We ran r²SCAN+rVV10 on TlTe (space group No. 140) and found that its bulk modulus is 33 GPa. When CoBe2CuO4 (space group No. 164) is calculated with r²SCAN+U, the bulk modulus is 212 GPa. We ran r2SCAN meta-GGA on InMg2Ca3 (space group No. 65) and found that its bulk modulus is 30 GPa. We ran HSE06 hybrid DFT on InCa2 (space group No. 189) (same cell size and shape as Sr2In) and found that its bulk modulus is 11 GPa. When LaNbAsO (space group P4/nmm) is calculated with r2SCAN meta-GGA, the bulk modulus is 97 GPa. We ran r²SCAN+rVV10 on In5TlSe7 (space group No. 11) and found that its bulk modulus is 42 GPa. We ran PET-MAD-S 1.6 (machine-learned potential) on In2La3Ge (space group No. 164) and found that its bulk modulus is 55 GPa. We ran r2SCAN meta-GGA on Fe5Tc (space group No. 123) and found that its bulk modulus is 185 GPa.